| Crystal | Symmetry | Case | Theory | Remark | Result |
|---|---|---|---|---|---|
| YCoAl2 | Cmcm | - | r²SCAN | - | phonon cut-off frequency ν_max 356 cm⁻¹; average phonon frequency ⟨ω⟩ 211 cm⁻¹; equivalent Debye temperature for the first phonon frequency moment 405 K; largest phonon band gap 0 cm⁻¹; ZPE 39.2 meV atom⁻¹; specific heat c_v at 298 K 0.449 kJ/(kg K) |
| tetragonal Mn3Co3Ga2 | P-4m2 | double counting: fixed, bands: r2scan, kelvin: 600 | r²SCAN+DMFT at 600 K with a fixed double counting | - | sensitivity of the electrical resistivity to a factor-of-ten decrease in the assumed scattering rate 1 %; S²σ (paramagnetic, DMFT, T = 600 K) 1.3 μW/(cm K²); electronic thermal conductivity κ_e in the paramagnetic state at 600 K from DMFT 6.5 W/m-K |
| La6Mg2FeCo | R3m | - | r²SCAN | - | free-carrier plasma frequency 3.12 eV; Fermi-surface rms average of v_F 3.22 ×10⁵ m/s; ρ_0λ product 18.0 ×10⁻¹⁶ Ω m²; minimum plasma frequency 3.07 eV; largest principal value of ω_p 3.15 eV; resistivity–mean free path product along the best axis 17.7 ×10⁻¹⁶ Ω m² |
| wurtzite-stannite Cu2ZnGeS4 | - | Ge vacancy defect (VGe), in the growth that favours it most | r²SCAN with HSE06 band edges | - | formation energy at the VBM for charge state +2 3.42 eV; formation energy at the VBM for charge state +1 3.59 eV; formation energy at the VBM for charge state -1 5.22 eV; formation energy at the VBM for charge state -2 5.30 eV; formation energy at the VBM for charge state -3 7.02 eV; formation energy at the VBM for charge state -4 9.20 eV |
| hexagonal Ga2TeSe | P6_3mc | +0.8% biaxial strain in the (0001) plane | r²SCAN+D3(BJ) | - | lowest ω_opt(Γ) (< 0 if imaginary) 21.05 cm⁻¹ |
| orthorhombic Y2NiSn6 | Cmmm | - | r²SCAN | - | formation energy -0.5 eV per atom |
| Ccce AuSn4(001) contact on Fm-3m RbBr(100) | - | - | r²SCAN+rVV10 with HSE06 band edges | this method failed a lab check: a barrier's change between two metals on one substrate | electron injection barrier 2.58 eV; hole injection barrier 2.78 eV |
| monoclinic BaSr2CaSe4 | P2/m | - | r²SCAN+rVV10 | - | rms displacement of Ca along the a axis at 298 K 0.110 angstrom; rms displacement of Ca along the b axis at 298 K 0.110 angstrom; square root of the c-axis mean-square displacement (MSD) of Ca at 298 K 0.105 angstrom; rms displacement of Se along the a axis at 298 K 0.100 angstrom; rms displacement of Se along the b axis at 298 K 0.099 angstrom; square root of the c-axis mean-square displacement (MSD) of Se at 298 K 0.100 angstrom |
| cubic MnRuIrGa | F-43m | - | r²SCAN | - | d ln M/d ln V 0.76; bulk modulus 232 GPa |
| triclinic BaCu(SO4)2 | P-1 | - | r²SCAN+U | - | average spin moment m_s per Cu site including the moments it induces 1 μB |
| monoclinic KCrP2Se5S2 | C2 | - | r²SCAN+rVV10 | - | distance to the convex hull 3 meV atom⁻¹; cohesive energy of the solid 3.43 eV per atom; calculated density 3.58 g/cc |
| SnSi2 | I41/amd | - | r²SCANh | - | calculated minimum direct band gap 0.685 eV |